Computed values

| formula | space group | method | result |
|---|---|---|---|
| LaYTi2O6 | Pmc21 | r2SCAN+U | distance to the next valence band of its spin 0.00 eV |
| Na3RuO4 | C2/m | r2SCAN | distance to the next valence band of its spin 0.07 eV |
| MnN4WZn2 | I-42m | r2SCAN | distance to the next valence band of its spin 0.96 eV |
| Rb2MoOBr5 | I4mm | r2SCAN+U+rVV10 | distance to the next valence band of its spin 0.00 eV |
| SrGdCuTe2Se | Cmcm | r2SCAN+rVV10 | distance to the next valence band of its spin 0.00 eV |
| BiO14Ru4Y3 | R-3m | r2SCAN | distance to the next valence band of its spin 0.01 eV |
| Cl6CsHgMo | P312 | r2SCAN+U+rVV10 | distance to the next valence band of its spin 0.02 eV |
| MgNiO4Sn | Imma | r2SCAN+U | distance to the next valence band of its spin 0.30 eV |
| C16H18CuN4O12 | P-1 | r2SCAN+rVV10 | distance to the next valence band of its spin 1.00 eV; distance to the valence top of the other spin 0.36 eV |
| BaRhAsO6 | P312 | r2SCAN | distance to the next valence band of its spin 0.30 eV |
| GdAG | Ia-3d | r2SCAN | distance to the next valence band of its spin 0.00 eV |
| NpSc3Se8Tl4 | R-3m | r2SCAN+rVV10 | distance to the next valence band of its spin 0.00 eV |